Computed values

CaPb2SnTe4 in P2/m, -1.2% uniaxial strain along [001] by HSE06 => longest Pb–X distance (X = first-shell neighbor) 3.259 Å, average lateral strain 0.379 %
BeHg2S3 in Imm2 by r²SCAN => m<sub>h</sub>* (harmonic average over directions) 0.302 m_0